Calculations on BaCoSi2 (barium cobalt silicide) [Pmmn, no. 59] with r2SCAN yield an unscreened intraband plasma energy of 3.60 eV, a lowest of the three principal unscreened plasma energies of 1.11 eV, a lowest plasmon frequency of 12.57 eV, a plasmonic quality factor −ε1/ε2 at 633 nm of 0.14 and a solar absorptance αs (opaque) of 50 %.

With r2SCAN, we obtain for ZrAg2Au intermetallic [I-4m2, no. 119] an unscreened intraband plasma energy of 4.45 eV, a lowest of the three principal unscreened plasma energies of 3.70 eV, a lowest plasmon frequency of 11.26 eV, a plasmonic quality factor −ε1/ε2 at 633 nm of 0.19, a solar absorptance αs (opaque) of 43 % and a daylight transmittance of a 10 nm film of 36 %.